## Cs3Li2CuTe3 [P-1]
r²SCAN+rVV10 results
volume of the unit cell: 617.4 Å³
number of atoms in the cell: 18
volume per atom: 34.30 Å³

## rutile RuO2
SevenNet-l3i5 (machine-learned potential) results
volume of the conventional unit cell (Z = 2): 64.81 Å³
volume per atom: 10.80 Å³

## H3Cu2O3Br [R-3m]
DFT-r2SCAN results
conventional cell volume (hexagonal axes, 54 atoms): 595.6 Å³

## LuPt2Si2 [P4/nmm]
DFT-r2SCAN results
cell volume V (Z = 2): 167.5 Å³
volume per atom: 16.75 Å³

## cubic CsGeI3 [Pm-3m]
TPSS results
conventional cell volume (Z = 1): 216.9 Å³
volume per atom: 43.37 Å³

## AuAsP2Se7 [C2]
PET-OMat-S+D3(BJ) (machine-learned potential) results
cell volume: 578.9 Å³
number of formula units Z: 2

## La2Cu5PdNi4 [Cmmm]
DFT-PBEsol results
unit cell volume: 352.7 Å³
number of formula units Z: 2

## Cs2RbKH4 [P4/mmm]
DFT-PBEsol results
volume of the conventional unit cell: 223.1 Å³
number of formula units Z: 1
volume per atom: 27.89 Å³

## Fe2Co4SbSi [R-3m]
MACE-MPA-0 (machine-learned potential) results
volume of the conventional unit cell (hexagonal axes): 291.1 Å³
number of formula units Z: 3

## CsCu2Cl3 [Cmcm]
DFT-r2SCAN results
unit cell volume (24 atoms): 618.7 Å³
volume per atom: 25.78 Å³

## PdCo3Ge4 [Pm]
DFT-PBE results
cell volume (8 atoms): 112.6 Å³

## Ar [R-3m]
rVV10 results
remark: doubtful: two programs disagree under rVV10
cell volume V (hexagonal axes): 311.6 Å³
number of atoms in the cell: 9

## Sr2CuGa [R3m]
HISS results
cell volume V (hexagonal axes): 414.7 Å³
number of formula units Z: 3

## Cd2Hg2S2SeTe [Amm2]
DFT-PBEsol results
unit-cell volume (16 atoms): 451.2 Å³
volume per atom: 28.20 Å³

## Au4CuIn4 [I-42m]
DFT-r2SCAN results
remark: doubtful: this method may have relaxed the cell to another structure than the given one
conventional cell volume (Z = 2): 391.7 Å³

## ZnNiGaAl [P4mm]
MS0 results
volume of the unit cell: 53.54 Å³
number of formula units Z: 1

## Au [Fm-3m]
DFT (LDA) results
unit cell volume: 67.14 Å³
number of atoms in the cell: 4

## In2SnTe [I-42d]
DFT (LDA) results
cell volume (Z = 4): 555.0 Å³
volume per atom: 34.69 Å³

## Co2Si-type Pd2Sn
DFT-PBEsol results
unit-cell volume (Z = 4): 197.3 Å³
volume per atom: 16.44 Å³

## CaLa2Hg3 [P4/mmm]
r²SCAN+D3(BJ) results
conventional cell volume (6 atoms): 168.4 Å³
volume per atom: 28.07 Å³

## Y2Pd5SiGe [P4mm]
DFT-PBEsol results
unit cell volume (9 atoms): 152.6 Å³

## Ca3Sc2O6 [I4/mmm]
DFT-PBEsol results
unit cell volume (Z = 2): 296.8 Å³
volume per atom: 13.49 Å³

## Au4Bi [Imma]
DFT-r2SCAN results
unit-cell volume (20 atoms): 402.8 Å³

## Be4BP [I-4]
DFT-r2SCAN results
unit-cell volume: 110.6 Å³
number of formula units Z: 2

## rocksalt TaC
DFT (LDA) results
unit cell volume (Z = 4): 86.62 Å³

## Ag2Zn2Sn [P4/mbm]
DFT-PBEsol results
cell volume V: 177.0 Å³
number of formula units Z: 2

## CuAu3In5Sn3 [Cm]
DFT-PBEsol results
unit cell volume: 554.3 Å³
number of formula units Z: 2

## AlSiTe [R-3m]
r²SCAN+rVV10 results
volume of the conventional unit cell (hexagonal axes, 18 atoms): 490.5 Å³

## Zr3NbMo2N6 [Cm]
DFT-r2SCAN results
volume of the unit cell (24 atoms): 275.8 Å³

## In31AsO48 [R3]
r²SCANh results
unit cell volume (hexagonal axes, Z = 3): 3034 Å³

## Sr3Ca2Pt4Zn2P6 [P-3m1]
DFT-r2SCAN results
unit cell volume (Z = 1): 353.6 Å³

## Ga6AlSb3As4 [Imm2]
vdW-DF2 results
unit cell volume: 804.4 Å³
number of atoms in the cell: 28